Simulation summary

## BaMgCu2 (R-3m, No. 166)
DFT (r2SCAN) results
lowest zone-center optical phonon frequency (negative if imaginary): 58.65 cm^-1

## Na4MnGe2Se6 (C2, No. 5)
DFT (r2SCAN) results
Curie–Weiss temperature: -7.3 K

## monoclinic HfSe3(001)/monoclinic BiVO4(010) heterointerface
r2SCAN+rVV10 with HSE06 band edges results
VBO (film relative to the substrate): 1.92 eV
CBO (film relative to the substrate): -0.389 eV

## Ba6Si (P2_1/c, No. 14)
DFT (r2SCAN) results
ρ: 3.62 g/cm^3
cohesive energy: 2.59 eV per atom
DOS at the Fermi level: 0.73 per eV per atom

## TiFe3 (Cmcm, No. 63)
DFT (r2SCAN) results
shortest Fe–Fe bond length: 2.48 angstrom
minimum Ti–Fe interatomic distance: 2.49 angstrom

## Ta5Mo2, (0001) film, about 13 Å thick ({111} on the underlying cubic axes)
DFT (LDA) results
work function φ: 4.0 eV

## FeSb2O(CO2)F11 (P1)
r2SCAN+U+rVV10 results
ΔH_f: -2.2 eV per atom

## Nb3Fe (Pm-3n)
DFT (r2SCAN) results
intraband plasma frequency: 2.27 eV
RMS Fermi velocity: 2.02 ×10⁵ m/s
ρλ: 21.0 ×10⁻¹⁶ Ω m²